PBEsol run on TaHf2N3 (space group Immm) finished: unit cell volume = 132.8 Å³, number of atoms in the cell = 12
r2SCAN+rVV10 run on C4O2S4 (space group P21/c) finished: unit cell volume = 328.6 Å³, number of formula units Z = 2, volume per atom = 16.43 Å³